DFT results

When Co2Pt (space group Immm) is calculated with DFT-r2SCAN, the CIELAB lightness L* is 84, the colour parameter a* is -2, the CIELAB b* is 1 and the CIELAB chroma C* is 3. When AuPtRhSc (space group Pmmm, no. 47) is calculated with DFT-r2SCAN, the CIELAB lightness L* is 82, the colour parameter a* is -3, the CIELAB b* is -1 and the CIELAB chroma C* is 3. We ran DFT-r2SCAN on Ag2Ba2Na (space group P4/mbm, no. 127) and found that its CIELAB lightness L* is 75, its colour parameter a* is 10, its CIELAB b* is 2 and its CIELAB chroma C* is 10. When PrPtGa (space group Pnma) is calculated with DFT-r2SCAN, the CIELAB lightness L* is 76, the colour parameter a* is 3, the CIELAB b* is 5 and the CIELAB chroma C* is 6. We ran DFT-r2SCAN on Sr6Rh2Pd (space group P-31m) and found that its CIELAB lightness L* is 75, its colour parameter a* is 2, its CIELAB b* is 6 and its CIELAB chroma C* is 7. When Y2Rh5InSi2 (space group P4/mbm) is calculated with DFT-r2SCAN, the CIELAB lightness L* is 77, the colour parameter a* is -1, the CIELAB b* is 10 and the CIELAB chroma C* is 10. We ran DFT-r2SCAN on AlMo4V (space group C2/m, no. 12) and found that its CIELAB lightness L* is 81, its colour parameter a* is 1, its CIELAB b* is 1 and its CIELAB chroma C* is 2. When MgFeRh2 (space group P4/mmm) is calculated with DFT-r2SCAN, the CIELAB lightness L* is 80, the colour parameter a* is -2, the CIELAB b* is -2 and the CIELAB chroma C* is 3. We ran DFT-r2SCAN on LiEuAsS3 (space group P21/c) and found that its CIELAB lightness L* is 53, its colour parameter a* is 0.00, its CIELAB b* is -7 and its CIELAB chroma C* is 7. When Cd2Sr (space group Imma, no. 74) is calculated with DFT-r2SCAN, the CIELAB lightness L* is 85, the colour parameter a* is -1, the CIELAB b* is 4 and the CIELAB chroma C* is 4. We ran DFT-r2SCAN on RuNb2Si2 (space group P4/mbm, no. 127) and found that its CIELAB lightness L* is 77, its colour parameter a* is 1, its CIELAB b* is -2 and its CIELAB chroma C* is 2. We ran DFT-r2SCAN on SnTi3 (space group Pm-3n, no. 223) and found that its CIELAB lightness L* is 78, its colour parameter a* is -1, its CIELAB b* is 3 and its CIELAB chroma C* is 4.